DFT results

crystal & space group & theory & result \\
\hline
tetragonal V$_2$RhPd & #123 & r²SCAN & EFG tensor eigenvalue V$_{zz}$ for Pd 1.94 ×10²¹ V/m²; asymmetry parameter η of the Pd EFG tensor 0.00; magnitude of C$_Q$(Pd) 30.9 MHz; highest NQR transition frequency for Pd 9.27 MHz \\
monoclinic Sc$_4$AsPTe$_2$ & #10 & r²SCAN & EFG tensor eigenvalue V$_{zz}$ for As -0.28 ×10²¹ V/m²; asymmetry parameter η of the As EFG tensor 0.26; magnitude of C$_Q$(As) 2.10 MHz; highest NQR transition frequency for As 1.06 MHz; EFG tensor eigenvalue V$_{zz}$ for P -0.14 ×10²¹ V/m²; asymmetry parameter η of the P EFG tensor 0.47 \\
cubic Ti$_3$IrN & #221 & r²SCAN & EFG tensor eigenvalue V$_{zz}$ for Ti -6.96 ×10²¹ V/m²; asymmetry parameter η of the Ti EFG tensor 0.00; magnitude of C$_Q$(Ti) 41.6 MHz; highest NQR transition frequency for Ti 8.90 MHz; EFG tensor eigenvalue V$_{zz}$ for Ir 0.00 ×10²¹ V/m²; EFG tensor eigenvalue V$_{zz}$ for N 0.00 ×10²¹ V/m² \\
monoclinic C$_{13}$H$_{12}$ClN$_3$O$_4$ & #15 & r2SCAN+rVV10 & EFG tensor eigenvalue V$_{zz}$ for Cl -0.24 ×10²¹ V/m²; asymmetry parameter η of the Cl EFG tensor 0.65; magnitude of C$_Q$(Cl) 0.475 MHz; highest NQR transition frequency for Cl 0.253 MHz \\
monoclinic YCuAg & #14 & r²SCAN & EFG tensor eigenvalue V$_{zz}$ for Ag -5.75 ×10²¹ V/m²; asymmetry parameter η of the Ag EFG tensor 0.82 \\
monoclinic RbSr$_2$IO$_6$ & #14 & r²SCAN & EFG tensor eigenvalue V$_{zz}$ for Rb -8.96 ×10²¹ V/m²; asymmetry parameter η of the Rb EFG tensor 0.32; magnitude of C$_Q$(Rb) 28.9 MHz; highest NQR transition frequency for Rb 14.7 MHz; EFG tensor eigenvalue V$_{zz}$ for Sr 6.52 ×10²¹ V/m²; asymmetry parameter η of the Sr EFG tensor 0.85 \\
cubic Cu$_3$CdFe$_4$O$_{12}$ & #204 & r2SCAN+U & EFG tensor eigenvalue V$_{zz}$ for Fe -3.11 ×10²¹ V/m²; asymmetry parameter η of the Fe EFG tensor 0.42; EFG tensor eigenvalue V$_{zz}$ for O -10.1 ×10²¹ V/m²; asymmetry parameter η of the O EFG tensor 0.35; magnitude of C$_Q$(O) 6.24 MHz; highest NQR transition frequency for O 1.83 MHz \\
orthorhombic Ba$_2$Pd$_3$Ge$_5$ & #72 & r²SCAN & EFG tensor eigenvalue V$_{zz}$ for Ba 2.54 ×10²¹ V/m²; asymmetry parameter η of the Ba EFG tensor 0.75; magnitude of C$_Q$(Ba) 14.5 MHz; highest NQR transition frequency for Ba 7.90 MHz \\
Y2AsS & R-3m & r²SCAN & EFG tensor eigenvalue V$_{zz}$ for S -1.22 ×10²¹ V/m²; asymmetry parameter η of the S EFG tensor 0.00; magnitude of C$_Q$(S) 2.06 MHz; highest NQR transition frequency for S 1.03 MHz \\
tetragonal Mg$_3$Ni$_2$Pd & #123 & r²SCAN & EFG tensor eigenvalue V$_{zz}$ for Ni -0.32 ×10²¹ V/m²; asymmetry parameter η of the Ni EFG tensor 0.00; magnitude of C$_Q$(Ni) 1.26 MHz; highest NQR transition frequency for Ni 0.629 MHz; EFG tensor eigenvalue V$_{zz}$ for Pd 0.54 ×10²¹ V/m²; asymmetry parameter η of the Pd EFG tensor 0.00 \\
tetragonal PdCu$_3$Zn$_4$ & #123 & r²SCAN & EFG tensor eigenvalue V$_{zz}$ for Zn 1.05 ×10²¹ V/m²; asymmetry parameter η of the Zn EFG tensor 0.83; magnitude of C$_Q$(Zn) 3.11 MHz; highest NQR transition frequency for Zn 0.845 MHz \\
orthorhombic Ti$_3$Pt$_4$Cu & #51 & r²SCAN & EFG tensor eigenvalue V$_{zz}$ for Cu -1.78 ×10²¹ V/m²; asymmetry parameter η of the Cu EFG tensor 0.11; magnitude of C$_Q$(Cu) 9.48 MHz; highest NQR transition frequency for Cu 4.75 MHz \\